At the r²SCAN level, O3 Ra1 Tc1 (space group P6₃/mmc, hexagonal) shows a net magnetic moment per f.u. of 0.00 μB.
According to r²SCAN+U, Ba6 Co5 Nb1 O17 (space group P1, triclinic) (remark: the magnetic order is undecided) has a net magnetic moment per f.u. of 8.00 μB.
At the r²SCAN level, Sb1 Se1 Y2 (space group Pmmn, orthorhombic) shows a net magnetic moment per f.u. of 0.00 μB.
According to r²SCAN, Ir3 Zr7 (space group P4/mbm, tetragonal) has a net magnetic moment per f.u. of 0.00 μB.
At the r²SCAN+rVV10 level, Cu1 Lu1 O2 (space group R3̄m, rhombohedral) shows a net magnetic moment per f.u. of 0.00 μB.
According to r²SCAN+rVV10, Ca2 O11 Si3 Sn3 (space group P6̄, hexagonal) has a net magnetic moment per f.u. of 0.00 μB.
According to r²SCAN+rVV10, S5 Sb2 Si1 (space group I4mm, tetragonal) has a net magnetic moment per f.u. of 0.00 μB.
At the LDA level, Ba2Fe2OS2F2 (space group I4/mmm) (remark: other calculations of this phase find no net moment) shows a net magnetic moment per f.u. of 7.55 μB.